Calculated properties

Task: estimate the r2SCAN result for ScTiTaO6 in P42nm.
Answer: I_IR of the most intense line 5730 km/mol per formula unit, total integrated infrared absorption intensity per unit volume 164.74 km/mol per Å³, ratio of strongest-line to total infrared intensity (I_max/I_tot) 34 % and highest Γ-point phonon frequency without LO–TO splitting 841 cm-1